Compound; Symmetry; Theory; Remark; Result
Zr8ScMg9N18; C2/m, no. 12; r2SCAN; -; "conventional cell volume 822.2 Å³; number of atoms in the cell 72"
ZnCu2Cd3O6; C2, no. 5; PBEsol; -; "unit cell volume 397.7 Å³; number of formula units Z 2; volume per atom 16.57 Å³"
dhcp Al; -; r2SCAN; -; "conventional cell volume 63.92 Å³; number of atoms in the cell 4"
SnTiBa2O6; Fm-3m, no. 225; MACE-MPA-0 (machine-learned potential); -; conventional cell volume (40 atoms) 550.7 Å³
Zr3RhAl3Ge2; P-62m; PET-OMat-S (machine-learned potential); -; "conventional cell volume 158.1 Å³; number of atoms in the cell 9; volume per atom 17.56 Å³"
Sn3S3Se2Te; P3m1, no. 156; optPBE-vdW; -; "conventional cell volume 242.4 Å³; number of formula units Z 1"
Ge3SeTe2; P-3m1; SOGGA; -; "volume of the conventional unit cell (6 atoms) 142.4 Å³; volume per atom 23.73 Å³"
FeTi4; I4/m, no. 87; PET-OMat-S (machine-learned potential); -; "conventional cell volume 154.6 Å³; number of atoms in the cell 10; volume per atom 15.46 Å³"
YF3; Pm-3m, no. 221; PBE; -; "volume of the conventional unit cell 83.16 Å³; number of formula units Z 1"
K2GeH6; Fm-3m, no. 225; HSE06; -; volume of the unit cell (36 atoms) 497.8 Å³
Al3Ru; P-6m2, no. 187; MACE-MPA-0 (machine-learned potential); -; "volume of the unit cell 60.01 Å³; number of formula units Z 1"
KLiBi2O6; R3; MACE-MPA-0 (machine-learned potential); -; "unit-cell volume (hexagonal axes) 431.0 Å³; number of formula units Z 3; volume per atom 14.37 Å³"
WS2; Cm, no. 8; LDA; -; volume of the unit cell (Z = 2) 101.3 Å³
NbS2Br2; P-1, no. 2; r2SCAN+rVV10; -; "volume of the unit cell 244.6 Å³; number of atoms in the cell 10; volume per atom 24.46 Å³"
RhYSe; F-43m, no. 216; rSCAN; -; "unit cell volume 249.1 Å³; number of atoms in the cell 12; volume per atom 20.76 Å³"
layered CoLiO2; -; PBEsol; -; cell volume V (hexagonal axes, Z = 3) 94.85 Å³
Li16O7; Fm-3m; r2SCAN; -; unit cell volume (Z = 4) 792.1 Å³
Mn2Na2AsSb; P4mm, no. 99; MACE-MPA-0 (machine-learned potential); "not the ground state; doubtful: it relaxed to a cell whose proportions differ from the given one's by over 8%"; "volume of the conventional unit cell 132.4 Å³; number of formula units Z 1"
Cd4S3Se; P3m1, no. 156; Stillinger-Weber (force field); -; "cell volume 204.2 Å³; number of formula units Z 1"
C13H8Br2INO; P-1, no. 2; r2SCAN+rVV10; -; "cell volume (52 atoms) 645.3 Å³; volume per atom 12.41 Å³"
tetragonal Na3PS4; P-42_1c, no. 114; PBE+D3; -; "cell volume 336.0 Å³; number of atoms in the cell 16; volume per atom 21.00 Å³"
W3O11PF; P1, no. 1; HSE06+D3; -; unit cell volume (32 atoms) 436.5 Å³
Pb6SiO8; F-43m; r2SCAN; -; unit cell volume (60 atoms) 1207 Å³
Co7PtPd6; P4/mmm; PBEsol; -; cell volume (14 atoms) 178.7 Å³
In2TeSe; P3m1, no. 156; sX-LDA; -; "unit cell volume 252.5 Å³; number of formula units Z 2; volume per atom 31.56 Å³"
PbRb2Se2O8; R-3m, no. 166; SevenNet-l3i5 (machine-learned potential); -; "unit-cell volume (hexagonal axes) 677.5 Å³; number of formula units Z 3"
HfZr5CN5; P3m1, no. 156; PET-OMAD-S (machine-learned potential); -; "unit cell volume 142.4 Å³; number of formula units Z 1; volume per atom 11.87 Å³"
GaGeTe; R-3m; r2SCAN+rVV10; -; "cell volume V (hexagonal axes) 498.2 Å³; number of atoms in the cell 18"
ScO3H3; R-3, no. 148; HSE06; -; volume of the unit cell (hexagonal axes, Z = 12) 731.6 Å³
NaTeAsO5; P-1; MACE-MPA-0 (machine-learned potential); -; volume of the unit cell (16 atoms) 244.3 Å³
InCuRbF6; P312, no. 149; r2SCAN; -; unit cell volume (9 atoms) 158.0 Å³
CaZn2TeO6; R3; PBEsol; -; "volume of the conventional unit cell (hexagonal axes) 353.3 Å³; number of atoms in the cell 30; volume per atom 11.78 Å³"